Calculated properties

We ran r2SCAN+rVV10 on La(CN2)F (space group Cmcm) and found that its magnetic moment per atom is 0.00 μB/atom. We ran r2SCAN+rVV10 on Rb3Pr2BiS6 (space group C2/m) and found that its Rb 4p electron count per atom (filled states) is 6.0, its mean energy of the filled rubidium 4p states measured from the valence band edge is -10.06 eV, its Pr 5d electron count per atom (filled states) is 1.8, its Bi 6s electron count per atom (filled states) is 2.0, its mean energy of the filled bismuth 6s states measured from the valence band edge is -9.37 eV and its Bi 6p electron count per atom (filled states) is 2.1. We ran DFT (r2SCAN) on MnGe4Se5 (space group I4) and found that its energy above the convex hull is 87 meV atom⁻¹, its cohesive energy per atom is 3.43 eV per atom and its volumetric mass density is 5.45 g/cm3. We ran r2SCAN+rVV10 on W3Te2Se4 (space group P-6m2) and found that its energy above the convex hull is 50 meV atom⁻¹, its cohesive energy per atom is 4.95 eV per atom, its volumetric mass density is 9.05 g/cm3 and its formation energy with SOC is -0.371 eV per atom. When BiMgFe2O6 (space group R3) is calculated with hybrid DFT (HSE06), the maximum magnitude of the atomic-sphere moment μ(Fe) is 3.96 Bohr magnetons, the maximum magnitude of the atomic-sphere moment μ(O) is 0.15 Bohr magnetons and the maximum magnitude of the atomic-sphere moment μ(Bi) is 0.11 Bohr magnetons. We ran Boltzmann equation in r2SCAN, with As's mass set to 31 on BeMgSi2As4 (space group I-4) (temperature: 300, grain: 20, mass of: As, mass: 31.0) and found that its mean phonon thermal conductivity κph for 20 nm grains at 300 K from the Boltzmann transport equation with r2SCAN force constants and an altered mass for one atomic species is 5.56 W/(m·K). When Sn3Y4 (space group I-43d) is calculated with DFT (r2SCAN), the bulk elastic modulus is 64 GPa. We ran DFT (r2SCAN) on Al10Fe2Tb (space group Cmcm) (remark: 4f moments left out) and found that its relative change in magnetic moment per unit volumetric strain, (dM/M)/(dV/V) is 13.1 and its bulk modulus −V(∂P/∂V) is 103 GPa.